Ca3PtZn3 in C2/m by r2SCAN -> volume 23.5 A^3/atom
Pt2NiAl in Fm-3m by r2SCAN -> Pt–Al nearest-neighbor distance 2.60 angstrom, Pt–Ni nearest-neighbor distance 2.60 angstrom
La5NiTe2 in Pbam by r²SCAN+rVV10 -> E_form -0.98 eV per atom
Sr2Ag4ZnSn3 in C222, Eu substituting for Sr, 1 of 6 replaced by r2SCAN -> ΔE_sub -0.08 eV
ordered Mg1.5Zn1.5Pd in Cmcm by r2SCAN -> Pd 4d orbital occupancy per atom 9.6, DOS-weighted average of E − EF over occupied Pd 4d states -3.26 eV, Zn 3d orbital occupancy per atom 10, DOS-weighted average of E − EF over occupied Zn 3d states -7.48 eV
FeNbO4 in Pna2_1 by r²SCAN+U -> Nb–O nearest-neighbor distance 1.89 angstrom, Fe–O nearest-neighbor distance 1.91 angstrom
Sr4Mg3F14 in P-62m by r2SCAN -> Raman shift of the strongest line 246 1/cm, Raman peak area percent (strongest line) 18, scattering efficiency of the strongest Raman-active phonon 3.0 ×10⁻⁹ per cm per sr, Raman scattering efficiency integrated over the whole spectrum 16 ×10⁻⁹ per cm per sr, average electronic contribution to the dielectric constant 2.17
CrCo2ZnC in P4/mmm by r2SCAN -> slope of ln(magnetic moment) vs. ln(volume) 1.99, modulus of hydrostatic compression 172 GPa
KTl2NpF8 in I-4m2 by r²SCAN+U -> net magnetization 0.11 T
La2Pd4ZnAl3 in P-4m2 by r2SCAN -> second-order elastic constant C11 128 GPa, second-order elastic constant C12 79.7 GPa, second-order elastic constant C13 93.8 GPa, second-order elastic constant C33 124 GPa, second-order elastic constant C44 22.2 GPa, second-order elastic constant C66 0.9 GPa
ZrNi5Si in P4/mmm by r2SCAN -> second-order elastic constant C11 263 GPa, second-order elastic constant C12 153 GPa, second-order elastic constant C13 142 GPa, second-order elastic constant C33 268 GPa, second-order elastic constant C44 75.2 GPa, second-order elastic constant C66 76.9 GPa
Tm2FeC4 in Ibam by r2SCAN -> E_form -0.40 eV per atom
ZnGaSn in I4mm by r2SCAN -> DOS at EF with SOC 0.37 per eV per atom
CaCrF6 in Fm-3m by r²SCAN+U -> CBM effective mass 8.80 m0
Sc2CoAl3(10-10) surface in P6_3/mmc, 13.6 Å slab by HSE06 -> E_vac − EF 3.59 eV
Fe6Ge2B in P-62m by r²SCAN with spin–orbit coupling -> magnetic anisotropy field HK 0.28 T, magnetic hardness parameter √(K/(μ₀M_s²)) 0.30, theoretical maximum energy product 287 kJ/m³, net spin magnetization 1.56 T
PdAuZn2 in Fm-3m by r2SCAN (remark: metallic, and in good metals electrons carry most of the heat) -> ratio of bulk modulus to shear modulus 5.98, longitudinal sound velocity vL 3.86 km s⁻¹, transverse wave speed cT 1.43 km s⁻¹, Debye velocity 1.62 km s⁻¹, θD 197 K, lower limit of lattice thermal conductivity 0.62 W/(m·K)
Sr3Al2PuO9 in P-3m1 by r²SCAN shifted to the HSE06 gap -> theoretical excess of the optical onset over the energy gap 0.19 eV, direct optical absorption onset E_onset at 10 μm⁻¹ 3.52 eV, direct-transition absorption coefficient α(589 nm) 0.00 per μm, ideal PCE at 0.5 μm absorber thickness (direct transitions only) 11.3 %
CaCrB3O7 in Cmme, temperature: 600 K by r²SCAN+U -> phonon frequency below which 50% of the heat is carried 152 1/cm, phonon frequency below which 90% of the heat is carried 644 1/cm
Ti8CuC4 in C2/m by r2SCAN -> average Bader volume of Ti 11.4 Å3, average Bader volume of Cu 24.2 Å3, average Bader volume of C 13.8 Å3
MgIn2Se4 in I-42m by PBEsol -> lowest zone-centre optic mode frequency (negative when imaginary) 62.53 1/cm, isotropic average of the lattice thermal conductivity tensor at 300 K 4.524 W/(m·K), lattice contribution to the thermal conductivity normal to the c axis at 300 K 5.061 W/(m·K), lattice thermal conductivity κL along c at 300 K 3.448 W/(m·K), average κL at 300 K (isotopically pure) 4.592 W/(m·K)
LiRuF6 in R-3, start: r²SCAN by G0W0 from r²SCAN -> G0W0 quasiparticle band gap (r2SCAN starting point) 4.85 eV, minimum spin-conserving direct band gap (r2SCAN+G0W0) 4.92 eV, splitting between majority- and minority-spin conduction band minima in r²SCAN-based G0W0 0.00 eV, valence band edge spin splitting (G0W0 on r2SCAN) 0.00 eV
Bi3Nb12ReO36 in P1 by r2SCAN -> K0 91 GPa
NbMo in Imma by r²SCAN+SOC -> E_form -0.12 eV per atom
Mg2ZrRh4Ga in P4/mmm by r2SCAN -> ε″ (interband, 0.5 eV) 27, ε″ (interband, 0.75 eV) 32, ε″ (interband, 1 eV) 28, ε″ (interband, 1.25 eV) 26, ε″ (interband, 1.5 eV) 23, ε″ (interband, 2 eV) 20
Ag4Zn2TiGeTe8 in C2 by PBEsol -> E_form -0.19 eV per atom
RbNaPtP2 in Cmcm by r2SCAN -> electron effective mass mn* (density of states) 0.34 m0, effective conduction band density of states (300 K) 4.9e+18 per cm³, energy separation to the next conduction band 0.81 eV, hole mass 0.46 m0, hole DOS mass mdh 1.7 m0, hole effective density of states (Nv) at 300 K 5.4e+19 per cm³
SrAg4Ge2 in P2/m, neutral vacant Ge site, 28-atom simulation cell by BLYP -> density of states within about 0.4 eV of the Fermi energy 0.349 states/eV per atom
MoZn5 in Cmmm by r2SCAN -> 400–700 nm absorption cross section per volume of a sphere in water in the small-particle limit 10 μm²/μm³, 700–1350 nm absorption cross section per volume of a sphere in water in the small-particle limit 4.9 μm²/μm³
delafossite CuTaN2 in R-3m by r2SCAN -> mean Bader effective charge QB of Cu 0.57 e, mean Bader effective charge QB of Ta 2.66 e, mean Bader effective charge QB of N -1.61 e
copper gallium diselenide (110)/InGaP2(112) [zincblende (110)] heterojunction, lattice match 2 by r²SCAN+rVV10 with dielectric-dependent hybrid r²SCAN band edges (remark: not checked against measurements) -> valence-band edge of the film above that of the substrate 0.23 eV, conduction-band edge of the film above that of the substrate -0.35 eV
AgZn2AlTe4 in I-42m by r2SCAN -> constant-volume temperature coefficient of the bandgap at 300 K -0.25 meV/K, explicit (electron-phonon) part of the zero-point shift of Eg -37 meV, fixed-lattice el-ph ΔEg(300 K) including ZPR -93 meV